Computed values

With EAM (force field), we obtain for Co2NiPd [P21/m] a cell volume of 97.62 Å³ and a number of atoms in the cell of 8.

Calculations on KLiTe [Pnma] with LDA yield a cell volume (Z = 4) of 321.1 Å³.

Calculations on V₂NiSi₂ [P4/mbm] with PET-OMat-S (machine-learned potential) yield a cell volume (Z = 2) of 127.3 Å³.

With PBEsol, we obtain for AlNO₄ [P2₁] a cell volume (Z = 2) of 133.2 Å³.